Computed values

Calculations on cubic FeGa (Pm3̄m) (u: 9.0, double counting: fixed, bands: r2scan, kelvin: 600) with r²SCAN+DMFT at 600 K with U = 9 eV and a fixed double counting, paramagnetic yield an E_g (DMFT, paramagnetic) of 0.0 eV, a maximum persistent local magnetic moment along one axis in the paramagnetic state (DMFT) of 0.70 μB and a largest DMFT instantaneous local moment m_inst along the spin quantisation axis of 1.84 μB. With r²SCAN+DMFT at 600 K with U = 4.2 eV, J = 0.57 eV and a fixed double counting, paramagnetic, we obtain for tetragonal TiMnH (P4/mmm) (u: 4.2, j: 0.57, double counting: fixed, bands: r2scan, kelvin: 600) an E_g (DMFT, paramagnetic) of 0.0 eV, a maximum persistent local magnetic moment along one axis in the paramagnetic state (DMFT) of 0.77 μB and a largest DMFT instantaneous local moment m_inst along the spin quantisation axis of 2.01 μB. With r²SCAN+DMFT at 600 K with a fixed double counting, paramagnetic, we obtain for tetragonal NbSe₄ (P4/mcc) an E_g (DMFT, paramagnetic) of 0.0 eV, a m*/m_band (DMFT) of 1.06, a largest DMFT instantaneous local moment m_inst along the spin quantisation axis of 1.65 μB and a maximum persistent local magnetic moment along one axis in the paramagnetic state (DMFT) of 0.08 μB. Calculations on monoclinic Pd₆B (C2/c) with PBEsol+DMFT at 600 K with a fixed double counting, paramagnetic yield an E_g (DMFT, paramagnetic) of 0.0 eV, a m*/m_band (DMFT) of 1.10, a coefficient of the T-linear electronic heat capacity per formula unit in DMFT of 5.2 mJ/(mol K²), a largest DMFT instantaneous local moment m_inst along the spin quantisation axis of 0.71 μB and a maximum persistent local magnetic moment along one axis in the paramagnetic state (DMFT) of 0.00 μB. With PBEsol+DMFT at 600 K with no U on the anions and a fixed double counting, paramagnetic, we obtain for Mn3GaN (Pm-3m) (double counting: fixed, bands: pbesol, kelvin: 600) an E_g (DMFT, paramagnetic) of 0.0 eV, a maximum persistent local magnetic moment along one axis in the paramagnetic state (DMFT) of 2.79 μB and a largest DMFT instantaneous local moment m_inst along the spin quantisation axis of 3.17 μB. Calculations on Co2(CN2)N (P-4m2) (double counting: fixed, bands: r2scan, kelvin: 600) with r²SCAN+DMFT at 600 K with a fixed double counting, paramagnetic yield an E_g (DMFT, paramagnetic) of 0.0 eV, a maximum persistent local magnetic moment along one axis in the paramagnetic state (DMFT) of 0.88 μB and a largest DMFT instantaneous local moment m_inst along the spin quantisation axis of 1.75 μB. With PBEsol+DMFT at 600 K with a fixed double counting, paramagnetic, we obtain for orthorhombic Mn₂Ir (Cmcm) an E_g (DMFT, paramagnetic) of 0.0 eV, a largest DMFT instantaneous local moment m_inst along the spin quantisation axis of 3.62 μB and a maximum persistent local magnetic moment along one axis in the paramagnetic state (DMFT) of 3.40 μB. Calculations on Fe3CoAl6 (P4/mmm) (double counting: fixed, bands: pbesol, kelvin: 600) with PBEsol+DMFT at 600 K with a fixed double counting, paramagnetic yield an E_g (DMFT, paramagnetic) of 0.0 eV, a m*/m_band (DMFT) of 1.83, a coefficient of the T-linear electronic heat capacity per formula unit in DMFT of 41.7 mJ/(mol K²), a maximum persistent local magnetic moment along one axis in the paramagnetic state (DMFT) of 0.93 μB and a largest DMFT instantaneous local moment m_inst along the spin quantisation axis of 1.86 μB. With r²SCAN+DMFT at 600 K with a fixed double counting, paramagnetic, we obtain for cubic Mn₂CuAl (Fm3̄m) (double counting: fixed, kelvin: 600) an E_g (DMFT, paramagnetic) of 0.0 eV and a largest DMFT instantaneous local moment m_inst along the spin quantisation axis of 3.25 μB. Calculations on cubic Hf₆Co₂₃ (Fm3̄m) with PBEsol+DMFT at 600 K with a fixed double counting, paramagnetic yield an E_g (DMFT, paramagnetic) of 0.0 eV, a largest DMFT instantaneous local moment m_inst along the spin quantisation axis of 1.80 μB and a maximum persistent local magnetic moment along one axis in the paramagnetic state (DMFT) of 1.39 μB. With r²SCAN+DMFT at 600 K with a fixed double counting, paramagnetic, we obtain for hexagonal Nb₆Mn₆Si₄BAs (P6̄2m) (double counting: fixed, bands: r2scan, kelvin: 600) an E_g (DMFT, paramagnetic) of 0.0 eV, a maximum persistent local magnetic moment along one axis in the paramagnetic state (DMFT) of 0.73 μB and a largest DMFT instantaneous local moment m_inst along the spin quantisation axis of 2.13 μB. Calculations on HfTiCrMn3 (R3m) (double counting: fixed, bands: pbesol, kelvin: 600) with PBEsol+DMFT at 600 K with a fixed double counting, paramagnetic yield an E_g (DMFT, paramagnetic) of 0.0 eV, a m*/m_band (DMFT) of 1.94, a coefficient of the T-linear electronic heat capacity per formula unit in DMFT of 45.2 mJ/(mol K²), a maximum persistent local magnetic moment along one axis in the paramagnetic state (DMFT) of 0.98 μB and a largest DMFT instantaneous local moment m_inst along the spin quantisation axis of 2.30 μB.